Simulation summary

Q: What does r2SCAN+U give for monoclinic NaCa3Mn8O16 [Pm, No. 6]?
A: The conventional cell volume is 298.5 Å³ and the number of formula units Z is 1.

Task: estimate the hybrid DFT (HSE06) result for trigonal MgCdZnSe3 [P3m1, No. 156].
Answer: conventional cell volume 156.8 Å³, number of atoms in the cell 6 and volume per atom 26.14 Å³

Q: What does hybrid DFT (HSE06) give for cubic Rb2NaScF6 [Fm-3m, No. 225]?
A: The conventional cell volume (40 atoms) is 648.8 Å³.

Task: estimate the DFT-PBEsol result for NaAuF6 [R-3].
Answer: conventional cell volume (hexagonal axes) 331.0 Å³ and number of atoms in the cell 24

Task: estimate the DFT (r2SCAN) result for hexagonal Y3RuGa3Ge2 [P-62m, No. 189].
Answer: conventional cell volume 177.4 Å³, number of atoms in the cell 9 and volume per atom 19.71 Å³

Q: What does r2SCAN+rVV10 give for cubic CdZn3Se4 [P-43m, No. 215]?
A: The conventional cell volume (8 atoms) is 190.7 Å³ and the volume per atom is 23.84 Å³.

Task: estimate the PET-OMat-S (machine-learned potential) result for fcc Cu.
Answer: conventional cell volume (4 atoms) 47.13 Å³

Q: What does MACE-MPA-0 (machine-learned potential) give for rhombohedral YLuPdZnO6 [R3, No. 146]?
A: The conventional cell volume (hexagonal axes) is 369.9 Å³, the number of formula units Z is 3 and the volume per atom is 12.33 Å³.

Q: What does DFT (LDA) give for hexagonal K3P [P63/mmc, No. 194]?
A: The conventional cell volume is 253.6 Å³ and the number of formula units Z is 2.

Q: What does DFT (r2SCAN) give for trigonal Li2HfF6 [P-31m, No. 162]?
A: The conventional cell volume is 97.65 Å³ and the number of formula units Z is 1.

Q: What does r2SCAN+D3(BJ)-ATM+SOC give for orthorhombic BaSrSnGe [Amm2, No. 38]?
A: The conventional cell volume (8 atoms) is 270.2 Å³.

Q: What does PET-OMat-S (machine-learned potential) give for rhombohedral MgScCu3Ag [R3m, No. 160]?
A: The conventional cell volume (hexagonal axes, 18 atoms) is 285.2 Å³.

Task: estimate the r2SCAN+rVV10 result for monoclinic KTlGa2Te3 [C2/m, No. 12].
Answer: conventional cell volume (28 atoms) 947.8 Å³

Q: What does DFT-PBEsol give for hexagonal Ge5Si [P-62m, No. 189]?
A: The conventional cell volume is 267.0 Å³ and the number of formula units Z is 2.

Q: What does PET-OMat-S (machine-learned potential) give for tetragonal GeO2?
A: The conventional cell volume (Z = 2) is 58.56 Å³.

Task: estimate the DFT-PBE result for rhombohedral Zn2SbBr [R-3m, No. 166].
Answer: conventional cell volume (hexagonal axes) 292.5 Å³ and number of formula units Z 3

Q: What does DFT-PBE give for rhombohedral Mn2Ir4HgGe [R-3m, No. 166]?
A: The conventional cell volume (hexagonal axes, Z = 3) is 359.4 Å³.

Q: What does DFT-PBE give for monoclinic SnSi2O6 [C2, No. 5]?
A: The conventional cell volume (18 atoms) is 268.0 Å³.

Task: estimate the AM05 result for rhombohedral B6P [R-3m, No. 166].
Answer: conventional cell volume (hexagonal axes, 42 atoms) 364.2 Å³

Task: estimate the PET-OMat-S (machine-learned potential) result for MoV2Ge [Ama2].
Answer: conventional cell volume (16 atoms) 225.0 Å³

Q: What does DFT-PBEsol give for monoclinic PbSn4HgSe6 [P2/m, No. 10]?
A: The conventional cell volume is 313.2 Å³, the number of atoms in the cell is 12 and the volume per atom is 26.10 Å³.

Task: estimate the rev-vdW-DF2 result for monoclinic PdGeS2Te [C2/m, No. 12].
Answer: conventional cell volume (Z = 4) 482.9 Å³

Q: What does DFT (r2SCAN) give for monoclinic SrPt3Ga6 [P21/m, No. 11]?
A: The conventional cell volume (Z = 2) is 382.6 Å³.

Task: estimate the SevenNet-0 (machine-learned potential) result for orthorhombic CuAg6Pd5Sn4 [Fmm2, No. 42].
Answer: conventional cell volume 1125 Å³ and number of atoms in the cell 64

Task: estimate the DFT-PBEsol result for orthorhombic VCoSi [Pnma, No. 62].
Answer: conventional cell volume (Z = 4) 140.0 Å³ and volume per atom 11.67 Å³

Q: What does DFT-PBEsol give for orthorhombic TiRu2Al5 [Pmmm, No. 47]?
A: The conventional cell volume (8 atoms) is 113.7 Å³.

Task: estimate the DFT (r2SCAN) result for CoNb3Te6 [P6322].
Answer: conventional cell volume 491.6 Å³ and number of formula units Z 2

Task: estimate the r2SCAN+U result for V2O(PO4) [I41/amd].
Answer: conventional cell volume 361.3 Å³, number of formula units Z 4 and volume per atom 11.29 Å³

Task: estimate the DFT (r2SCAN) result for SrMnN2 [P21/c].
Answer: conventional cell volume 230.9 Å³ and number of atoms in the cell 16

Task: estimate the DFT (r2SCAN) result for CoAl3 [Cmcm].
Answer: conventional cell volume 214.8 Å³ and number of formula units Z 4

Task: estimate the MACE-MPA-0 (machine-learned potential) result for orthorhombic CoPtGeSi [Pmc21, No. 26].
Answer: conventional cell volume (8 atoms) 113.4 Å³ and volume per atom 14.18 Å³

Task: estimate the r2SCAN+SOC result for monoclinic CuWS4 [P2/c, No. 13].
Answer: conventional cell volume (Z = 2) 221.1 Å³ and volume per atom 18.42 Å³